PBEsol gives monoclinic Y2H2O2SeS (Pm) a unit cell volume (8 atoms) of 139.8 Å³.
PBEsol gives orthorhombic In2GaZnAu4Ba2 (C222) a unit cell volume of 478.6 Å³ and a number of formula units Z of 2.
PBEsol gives cubic Ga2Pd (Fm-3m) a unit cell volume of 205.3 Å³ and a number of formula units Z of 4.
SevenNet-l3i5 (machine-learned potential) gives tetragonal CrHfN2 (P4/mmm) a unit-cell volume (4 atoms) of 42.34 Å³.
r2SCAN gives hexagonal LaCl3 (P63/m) a unit cell volume of 214.8 Å³ and a number of formula units Z of 2.
PBEsol gives monoclinic La2O4 (C2/m) a unit cell volume (12 atoms) of 188.0 Å³.
r2SCAN+U gives orthorhombic ZrNi3O5 (Pmma) a volume of the conventional unit cell (Z = 8) of 783.4 Å³ and a volume per atom of 10.88 Å³.
r2SCAN gives BaNi2Si (R-3m) a volume of the unit cell (hexagonal axes) of 235.9 Å³ and a number of atoms in the cell of 12.